1. Ba2MgO3 [Cmc21, No. 36]: r2SCAN enthalpy of formation -2.76 eV atom⁻¹
2. BaTiB2O6 [Cm]: r2SCAN enthalpy of formation -2.98 eV atom⁻¹
3. Li3CoNi3Al7 [R3m, No. 160]: r2SCAN enthalpy of formation -0.48 eV atom⁻¹
4. KCuF4 [P21/m]: r2SCAN enthalpy of formation -2.20 eV atom⁻¹